DFT results

F6 In1 Rb1 Ti1 [#8]
functional: r²SCAN+U
nearest neighbours (Ti–F): 1.84 Å
nearest neighbours (In–F): 2.51 Å
nearest neighbours (Rb–F): 2.86 Å